Computed values

At the r2SCAN level, monoclinic Ni2Ir (space group C2/m) shows a site moments (Ir) of 0.63 μB.